Computed values

DFT-r2SCAN predicts that Li15(NH)7(NH2) in #7 has a hull distance of 5 meV/atom, a cohesion energy of 3.17 eV atom⁻¹ and a crystallographic density Dx of 1.48 g cm⁻³.
r²SCAN+rVV10 predicts that K3As2Br6Cl3 in #164 has a hull distance of 6 meV/atom, a cohesion energy of 2.81 eV atom⁻¹ and a crystallographic density Dx of 3.38 g cm⁻³.